Q: What does r2SCAN give for FeCo₁₄Ga (Cmmm)?
A: The minimum Co–Co interatomic distance is 2.40 Å, the shortest Co–Ga bond length is 2.44 Å and the shortest Fe–Co bond length is 2.44 Å.

Task: estimate the r²SCAN+U result for Rb3Co(NO3)Cl4 (Pnma).
Answer: shortest N–O bond length 1.25 Å, shortest Co–Cl bond length 2.27 Å and shortest Rb–O bond length 2.85 Å

Task: estimate the r2SCAN result for TiCu₂Zn₃ (P6₃/mmc).
Answer: shortest Cu–Zn bond length 2.41 Å, minimum Zn–Zn interatomic distance 2.70 Å and shortest Ti–Cu bond length 2.72 Å

Task: estimate the r²SCAN+rVV10 result for Ba₂Y₃S₆ (C2/m).
Answer: shortest Y–S bond length 2.76 Å and shortest Ba–S bond length 3.12 Å

Task: estimate the r2SCAN result for La₄RhZn (F-43m).
Answer: shortest La–Rh bond length 2.91 Å, minimum Zn–Zn interatomic distance 2.99 Å and shortest La–Zn bond length 3.49 Å

Q: What does r2SCAN give for Li₂BaAl₂Ge₂ (R-3m)?
A: The shortest Al–Ge bond length is 2.64 Å, the shortest Li–Ge bond length is 2.67 Å and the shortest Ba–Ge bond length is 3.37 Å.

Q: What does r2SCAN give for Ca₂IrAu₃Ga₄ (P-4m2)?
A: The shortest Au–Ga bond length is 2.53 Å, the shortest Ir–Ga bond length is 2.54 Å and the shortest Ca–Au bond length is 3.18 Å.

Task: estimate the r2SCAN result for LaPd₂PtGe (I4mm).
Answer: shortest Pt–Ge bond length 2.43 Å, shortest Pd–Ge bond length 2.47 Å and shortest La–Pt bond length 3.06 Å

Q: What does r2SCAN give for Ba2Pt4Ge3As (P-4m2)?
A: The shortest Pt–As bond length is 2.57 Å, the shortest Pt–Ge bond length is 2.57 Å and the shortest Ba–Ge bond length is 3.36 Å.

Q: What does r²SCAN+U+rVV10 give for VO2Te (C2/m)?
A: The shortest V–O bond length is 1.87 Å and the minimum Te–Te interatomic distance is 2.94 Å.

Q: What does r2SCAN give for MgCoPt₂ (P4/mmm)?
A: The shortest Co–Pt bond length is 2.63 Å and the shortest Mg–Pt bond length is 2.77 Å.

Q: What does r²SCAN+rVV10 give for C5H11CuNO7S (P21)?
A: The shortest H–O bond length is 0.98 Å, the shortest N–H bond length is 1.03 Å, the shortest H–C bond length is 1.09 Å, the shortest C–O bond length is 1.24 Å, the shortest C–S bond length is 1.81 Å and the shortest Cu–O bond length is 1.95 Å.